r²SCAN run on NbNi₂Si₂ (I4/mmm, no. 139) finished: lowest zone-center optical phonon frequency (negative if imaginary) = 157.6 cm⁻¹
GGA-PBEsol run on BaAg2Se2 (I41/amd) finished: lowest zone-center optical phonon frequency (negative if imaginary) = 10.92 cm⁻¹
r²SCAN run on Hf₈Rh₂AgAu (I4/mmm, no. 139), -2% biaxial strain in the (110) plane finished: lowest zone-center optical phonon frequency (negative if imaginary) = 57.54 cm⁻¹
GGA-PBEsol run on La₃GeS₂ (P3̄m1, no. 164) finished: lowest zone-center optical phonon frequency (negative if imaginary) = 82.10 cm⁻¹, e-ph resistivity at 300 K (I ∥ ab) = 59.23 μΩ-cm, phonon contribution to the c-axis resistivity at 300 K = 47.64 μΩ-cm, λep = 0.379, mean free path of electrons at 300 K = 4.671 nm
GGA-PBEsol run on MgGa₂Ge₂ (I4/mmm, no. 139) finished: lowest zone-center optical phonon frequency (negative if imaginary) = 28.79 cm⁻¹
r²SCAN run on chalcopyrite CdSnAs₂ (I4̄2d, no. 122), +2% uniaxial strain along [110] finished: lowest zone-center optical phonon frequency (negative if imaginary) = 45.03 cm⁻¹
GGA-PBEsol run on In₂AlGaAs₂Sb₂ (Pm, no. 6), -1.5% biaxial strain in the (001) plane finished: lowest zone-center optical phonon frequency (negative if imaginary) = 38.94 cm⁻¹
PET-OMAD-S (machine-learned potential) run on Ti2MoAl5 (I4/mmm) finished: lowest zone-center optical phonon frequency (negative if imaginary) = 153.5 cm⁻¹
GGA-PBEsol run on HfFeIrAl (F-43m), on the lattice of HfFeIrIn (remark: doubtful) finished: lowest zone-center optical phonon frequency (negative if imaginary) = 153.0 cm⁻¹
GGA-PBEsol run on LiIrO₂ (R3̄m, no. 166) finished: lowest zone-center optical phonon frequency (negative if imaginary) = -30.32 cm⁻¹, orientationally averaged electronic relative permittivity εr,∞ = 6.789, long-wavelength index of refraction (isotropic average) = 2.606, birefringence n∥ − n⊥ relative to the optic axis = -0.810
r²SCAN run on HfTaPt₄ (Pmmm, no. 47) finished: lowest zone-center optical phonon frequency (negative if imaginary) = 72.24 cm⁻¹
r²SCAN run on B2 CoGa (Pm-3m), +6.75% shear strain between [001] and [110] finished: lowest zone-center optical phonon frequency (negative if imaginary) = 204.4 cm⁻¹